Computed values

Q: What does SevenNet-l3i5+D3(BJ) (machine-learned potential) give for LuBi3O4Br4 (I4mm)?
A: The unit cell volume (Z = 2) is 489.9 Å³.

Task: estimate the r²SCAN+rVV10 result for Zr3PoCl7 (P1).
Answer: volume of the conventional unit cell 312.7 Å³, number of atoms in the cell 11 and volume per atom 28.43 Å³

Q: What does TM give for vacancy-ordered double perovskite Rb2WCl6?
A: The volume of the conventional unit cell is 937.9 Å³, the number of formula units Z is 4 and the volume per atom is 26.05 Å³.

Q: What does HSEsol give for NbSi5C4Ge2 (P3m1)?
A: The unit cell volume (Z = 1) is 160.0 Å³.

Q: What does MACE-MPA-0 (machine-learned potential) give for β-Ga2O3 (C2/m)?
A: The unit cell volume is 218.6 Å³ and the number of atoms in the cell is 20.

Task: estimate the r²SCAN+rVV10 result for gadolinium hydroxide (Gd(OH)3) (R3c).
Answer: unit cell volume (hexagonal axes) 456.1 Å³ and number of atoms in the cell 42

Task: estimate the DFT (r2SCAN) result for CaGa2SSe3 (P1).
Answer: cell volume V (7 atoms) 181.7 Å³

Q: What does DFT (r2SCAN) give for Ti4Mn5NiGe2 (titanium manganese nickel germanide) (Amm2)?
A: The conventional cell volume is 339.6 Å³ and the number of atoms in the cell is 24.

Task: estimate the DFT (r2SCAN) result for MgZnGeSb2 (P-6m2).
Answer: volume of the conventional unit cell (Z = 2) 264.3 Å³

Task: estimate the DFT (r2SCAN) result for intermetallic TiW3 (Immm).
Answer: unit cell volume 126.5 Å³, number of formula units Z 2 and volume per atom 15.81 Å³

Q: What does HISS+SOC give for intermetallic La4CoBi2 (Cmmm)?
A: The volume of the conventional unit cell (Z = 2) is 430.9 Å³.

Q: What does DFT-PBEsol give for intermetallic PdFeCo3Ni3 (P4mm)?
A: The cell volume V (Z = 1) is 88.74 Å³ and the volume per atom is 11.09 Å³.